DFT results

r2SCAN meta-GGA gives AuAg4 (space group I4/m, No. 87) (10 GPa) a relative volume change of -6.974 %.

HSE06 hybrid DFT predicts that Li2BeSnSe4 (space group I-4) (at 0.5 GPa) has a relative volume change of -1.234 %.

DFT (PBEsol) predicts that FeCo2Ni9 (space group P4/mmm, No. 123) (8 GPa) has a relative volume change of -3.167 %.

r2SCAN meta-GGA predicts that CoAu5In2Bi2 (space group P3m1, No. 156) (0.5 GPa) has a relative volume change of -0.593 %.